First-principles data

[r²SCAN] HfZr2Ni4Bi4 (space group I-42m): mean Bader charge (Hf) = 1.57 e, mean Bader charge (Zr) = 1.51 e, mean Bader charge (Ni) = -0.75 e, mean Bader charge (Bi) = -0.40 e
[r2SCAN+U] ferrous pyrophosphate (space group P2₁/c, monoclinic): gap slope with pressure = -18.3 meV/GPa, calculated gap slope with log volume = 1.72 eV, calculated least direct gap slope with log volume = 1.49 eV, log moment slope with log volume = 0.04, hydrostatic bulk modulus = 94.0 GPa
[r²SCAN] Au₂BaAs₂ (space group P2₁/m, monoclinic): permittivity at 633 nm (ε1) = 1.8, permittivity at 633 nm (ε2) = 13
[r2SCAN+rVV10] CaBa₂P₂ (space group P2₁/c, monoclinic), at 300 kelvin: cubic forces at classical thermal displacements percent of harmonic = 18, four phonon percent of heat carrying phonons scattering = 8, tunnelling percent of conductivity = 17
[r²SCAN] WCrMo (space group P4̄m2, tetragonal), at the lattice parameters of TaCrW: density of states within about 0.4 eV of the Fermi level = 1.184 states/eV per atom
[r²SCAN] YAsS (space group Pnma, orthorhombic): shear modulus = 59.8 GPa, Young's modulus = 146 GPa, Poisson ratio = 0.22, density = 5.21 g/cm³, hydrostatic bulk modulus = 87.7 GPa, universal anisotropy index = 0.42
[r²SCAN] Pt₈Ti (space group I4/mmm, tetragonal), Cu in dilute solid solution (remark: it replaces Ti): heat of solution at saturation = 0.08 eV, change of volume = -2.2 Å³ per solute atom
[r2SCAN+rVV10 shifted to the HSE06 gap] CuVO(SeO3)2 (space group P21/c): onset of direct absorption at 1 per μm = 2.91 eV, calculated onset above band gap = 0.01 eV, onset of direct absorption at 10 per μm = 2.93 eV, direct absorption at 589 nm = 0.00 per μm, efficiency of an ideal solar cell 0.5 μm thick by direct absorption = 3.4 %
[HSE06] AuVZr₂ (space group P4/mmm, tetragonal) (remark: doubtful: it includes the strain energy of another functional's geometry): formation energy = -0.2 eV/atom
[SOGGA] RuMoNb₂ (space group P4/mmm, tetragonal): density of states within about 0.4 eV of the Fermi level = 0.562 states/eV per atom
[LDA] Sn4SSeTe2 (space group R-3m): volume = 27 Å³/atom
[r2SCAN + SOC] Sn₅SrBa₄O₁₅ (space group P4/mmm, tetragonal): undoped conductivity over relaxation time (a, 900 K) = 0.00050 ×10¹⁸ per Ω m s
[r²SCAN] GaGe₂Si (space group I4̄2d, tetragonal): quadrupole coupling size (Ge) = 4.49 MHz, highest NQR line (Ge) = 0.748 MHz, field gradient Vzz (Si) = 0.00 ×10²¹ V/m²
[r2SCAN+rVV10] I41md NbP(001) on Fd-3m ZrMo2(100): shortest distance across = 2.51 Å
[r²SCAN] Pa₉AcO₂₀ (space group P1̄, triclinic): states at Fermi level with spin-orbit coupling = 0.85 per eV per atom
[G0W0+BSE] CaSrBr₄ (space group Cmmm, orthorhombic), at the lattice parameters of SrCaCl₄: binding energy of the lowest direct exciton = 0.735 eV, refractive index at 589 nm with excitons = 1.842